SCAN run on AlLa₃O₉Ti₂ in P3̄m1, No. 164 (remark: another spin order may be lower) finished: magnetic moment = 1.94 μB/formula unit